Simulation summary

monoclinic LaWO3N in Cc by r²SCAN+rVV10 -> volume of the unit cell (Z = 4) 340.3 Å³
triclinic Sc7CrW12O48 in P1 by r2SCAN -> volume of the unit cell (Z = 1) 1227 Å³
YAg3 in Pm-3n by r2SCAN -> volume of the unit cell 160.2 Å³, number of formula units Z 2
tetragonal Rb2TeO2F4 in I4/m by r²SCAN+D3(BJ) -> volume of the unit cell 330.5 Å³, number of atoms in the cell 18, volume per atom 18.36 Å³
Yb4P2O in I4/mmm by MACE-MPA-0 (machine-learned potential) -> volume of the unit cell 294.6 Å³, number of formula units Z 2
NaBiV2O6 in I4mm by r²SCAN+U -> volume of the unit cell 256.8 Å³, number of formula units Z 2
orthorhombic Mg2Hg2STe3 in Pmm2 by PET-MAD-S 1.6 (machine-learned potential) -> volume of the unit cell 254.3 Å³, number of atoms in the cell 8
In2SiS in R-3m by r²SCAN+SOC -> volume of the unit cell (hexagonal axes) 261.4 Å³, number of atoms in the cell 12
trigonal NaSc2CF2 in P-3m1 by r2SCAN -> volume of the unit cell 77.46 Å³, number of atoms in the cell 6, volume per atom 12.91 Å³
orthorhombic Sr2ZnGa3 in Fmmm by r2SCAN -> volume of the unit cell (48 atoms) 1229 Å³
trigonal In3BN4 in P3m1 by SevenNet-0 (machine-learned potential) -> volume of the unit cell 109.7 Å³, number of atoms in the cell 8
MgYAuPb in F-43m by PET-OMat-S (machine-learned potential) -> volume of the unit cell 378.6 Å³, number of formula units Z 4